| crystal | space group | system | method | remark | result |
|---|---|---|---|---|---|
| La4Ag | I4/mmm, tetragonal | - | DFT-r2SCAN | metallic, and in good metals electrons carry most of the heat | B/G ratio 1.65; longitudinal sound velocity 3.07 km/s; speed of sound (transverse waves) 1.78 km/s; Debye-averaged speed of sound 1.97 km/s; Debye temperature 180 K; minimum lattice thermal conductivity 0.35 W m⁻¹ K⁻¹ |
| ZnN2F2 | P-3m1, trigonal | - | DFT-HSE06 | - | calculated smallest direct band-gap energy E_g,dir 7.42 eV; calculated band gap with SOC 7.36 eV |
| (H5O2)2(SO4) | P-42_1c, tetragonal | - | r2SCAN+rVV10 shifted to the HSE06 gap | - | n_∞ 1.47; electronic part of the relative permittivity (ε_el) 2.16; refractive index at 589 nm 1.48; optical birefringence (λ → ∞) 0.046; Δn(589 nm) 0.047; V-number 90 |
| Sn3Si3N8 | R-3m | - | r2SCAN+rVV10 | - | calculated minimum direct band gap 2.150 eV |
| C5H4ClN2O2Rh | P2_1/c, monoclinic | - | r2SCAN+rVV10 | - | calculated E_gap 1.6 eV |
| CdZn4S5 | P3m1 | - | DFT-r2SCAN | - | a-axis lattice thermal conductivity at room temperature (r2SCAN, phonon BTE) 13.09 W m⁻¹ K⁻¹; κ_L along b at room temperature (r2SCAN, phonon BTE) 13.09 W m⁻¹ K⁻¹; lattice thermal conductivity along the c axis at room temperature (BTE, r2SCAN) 7.30 W m⁻¹ K⁻¹; thermal-conductivity-weighted median phonon mean free path at room temperature from r2SCAN BTE calculations 143.5 nm; average lattice thermal conductivity κ_L at room temperature without isotope scattering (Boltzmann transport equation, r2SCAN) 11.79 W m⁻¹ K⁻¹; four-phonon scattering fraction for heat-carrying modes at room temperature from the Boltzmann transport equation with r2SCAN 20.2 % |
| OsAl3 | P4_2/mnm, tetragonal | - | r2SCAN+rVV10 | - | volume 18 Å³/atom |
| barium silicofluoride | R-3m, rhombohedral | F_i, under the most favorable growth conditions for the defect | r2SCAN with HSE06 band edges | - | defect formation energy ΔH_D,q (q = +1, E_F = E_V) 1.32 eV; defect formation energy ΔH_D,q (q = 0, E_F = E_V) 2.45 eV; defect formation energy ΔH_D,q (q = -1, E_F = E_V) 5.99 eV |